{"formula": "cinnabar mercury telluride", "case": "point defect Te_Hg", "xc": "r²SCAN+rVV10 with HSE06 band edges", "remark": "further charges may be stable", "emission width at 300 K (hole capture at charge -2) [eV]": 0.23}
{"formula": "HfRb2Cl4F2", "sg": "C2/m", "xc": "r²SCAN+rVV10", "electrons per atom (filled shells, Rb 4p)": 6.0, "band centre from the valence band top (filled shells, Rb 4p) [eV]": -8.23, "electrons per atom (filled shells, Hf 5d)": 1.8, "band centre from the valence band top (filled shells, Hf 5d) [eV]": -2.67, "electrons per atom (filled shells, Cl 3p)": 5.5, "band centre from the valence band top (filled shells, Cl 3p) [eV]": -1.16}
{"formula": "Ni2SrTe3O8Cl2", "sg": "P21/c", "xc": "r²SCAN+U+rVV10", "electron mass within layers [m_e]": 8.1, "electron density of states mass [m_e]": 4.8, "effective density of conduction states at 300 K [per cm³]": 2.6e+20, "distance to the next conduction band of its spin [eV]": 0.00, "hole mass [m_e]": 5.7, "hole mass within layers [m_e]": 5.7}
{"formula": "PbBa4Br10", "sg": "Immm", "xc": "r²SCAN shifted to the HSE06 gap+SOC", "onset of direct absorption at 1 per μm [eV]": 3.83, "calculated onset above band gap [eV]": 0.01, "onset of direct absorption at 10 per μm [eV]": 3.96, "direct absorption at 589 nm [per μm]": 0.00, "efficiency of an ideal solar cell 0.5 μm thick by direct absorption [%]": 0.2}
{"formula": "RbKAgF4", "sg": "Cmcm", "xc": "r2SCAN", "volume [Å³ per atom]": 18.4}
{"formula": "AgNa2KCl4", "sg": "Cmcm", "xc": "r²SCAN+SOC", "valence spin splitting [meV]": 0.00, "valence spin splitting coefficient α [eV Å]": 0.00, "conduction spin splitting [meV]": 0.00, "conduction spin splitting coefficient α [eV Å]": 0.00}
{"formula": "Ta2Nb2VN5", "sg": "P3m1", "xc": "PBEsol", "bulk modulus [GPa]": 347}
{"formula": "tetragonal thallium indium ditelluride", "experiment": "Debye temperature 148 K (TlSe type)", "xc": "r²SCAN+rVV10", "bulk over shear modulus": 1.71, "longitudinal sound speed [km/s]": 2.57, "transverse sound speed [km/s]": 1.47, "mean sound speed [km/s]": 1.64, "Debye temperature [K]": 152, "minimum lattice thermal conductivity [W/(m K)]": 0.30}
{"formula": "C2/m TaSb2(20-1) contact to Pnna GeAsSe(001)", "xc": "r²SCAN+rVV10 with HSE06 band edges", "remark": "this method failed a lab check: a barrier's change between two metals on one substrate", "electron barrier [eV]": 1.05, "hole barrier [eV]": 1.23}
{"formula": "zinc-blende Si0.5Ge0.5", "sg": "F-43m", "case": "Sn_Ge–Va_Si, ordered arrangement of the alloy atoms", "xc": "HSE06", "remark": "Sn_Ge(0) can rearrange into a lower defect", "binding energy (positive if they attract) (Fermi level at the valence band's top) [eV]": 0.87, "binding energy (positive if they attract) (Fermi level at mid-gap) [eV]": 0.85, "binding energy (positive if they attract) (Fermi level at the conduction band's bottom) [eV]": 1.00, "binding energy (positive if they attract) (between neutral defects) [eV]": 0.90}
{"formula": "V2Ni3Ru", "sg": "Cmmm", "xc": "r2SCAN", "nearest neighbours (V–Ru) [Å]": 2.47, "nearest neighbours (Ni–Ni) [Å]": 2.48}
{"formula": "NiAs-type nickel antimonide", "xc": "r2SCAN", "electron phonon coupling lambda": 0.28, "three lowest branches share of lambda [%]": 42, "superconducting temperature [K]": 0.00, "superconducting temperature anisotropic [K]": 0.00, "Sommerfeld coefficient with phonon enhancement [mJ/(K² mol of formula units)]": 2.4, "states of both spins at Fermi level [per eV per atom]": 0.41}